Calculated properties

When full-Heusler MnFe$_2$Si is calculated with MACE-MPA-0 (machine-learned potential), the unit cell volume (16 atoms) is 173.7 Å³.
When La2IrSi3 (P6/mmm) is calculated with r2SCAN meta-GGA, the unit cell volume is 260.9 Å³ and the number of formula units Z is 2.